Simulation summary

Calculations on the sodium thallium tin selenide NaTlSn2Se4 in P2/m, no. 10 with r²SCAN+rVV10 yield a formation energy of -0.6 eV per atom.
With r²SCAN, we obtain for the palladium telluride PdTe in P63mc, no. 186 (remark: doubtful) a mean carrier speed at the Fermi energy of 5.576 10⁵ m/s.
With r²SCAN, we obtain for recoil-free γ-ray resonance absorption by tin-119 in Rh2VSn intermetallic in I4/mmm, no. 139 a Sn isomer shift relative to CaSnO3 or SnO2 of 1.36 mm/s, a quadrupole splitting (QS) at the Sn site of 0.06 mm/s, an electric field gradient (EFG) Vzz at tin nuclei of -0.70 ×10²¹ V/m² and a ηQ(Sn) of 0.00.
Calculations on the titanium tungsten carbide Ti3WC4 in I4/mmm, no. 139 with r²SCAN yield an optical absorption per unit volume of a small spherical particle in water between 400 and 700 nm of 10 μm²/μm³ and an optical absorption per unit volume of a small spherical particle in water between 700 and 1350 nm of 10 μm²/μm³.
With r²SCAN, we obtain for the (0001) surface plane of KNb3O6(SeO3)2 in R32, no. 155 a valence band maximum below the vacuum level of 5.3 eV.
With r²SCAN, we obtain for the actinium manganese nitride Ac2MnN4 in P21/m, no. 11 a magnetization of 0.10 T and a spin polarization at the Fermi level of 100 %.
With B1WC, we obtain for Tl4InP3S3 in Pmm2 a calculated energy gap of 0.8 eV.
Calculations on the barium lead chloride Ba3Pb2Cl10 in R-3m, no. 166 with r²SCAN+rVV10 yield an energy above the convex hull of 27 meV/atom, a cohesive energy of the solid of 4.11 eV per atom, a D_calc of 4.28 g/cm^3 and a spin-orbit-corrected formation energy per atom of -2.332 eV per atom.